We ran HSE06 on the Ti_Hf–Y_Hf center in monoclinic hafnium oxide in P21/c (remark: the host may rearrange around Ti_Hf–Y_Hf(+1); shallow levels aren't counted) and found that its highest stable charge state is 1 e.
When F on O's site next to a vacancy of Ga in β-Ga2O3 in C2/m is calculated with HSE06 (remark: shallow levels aren't counted), the highest stable charge state is 1 e and the lowest stable charge state is -2 e.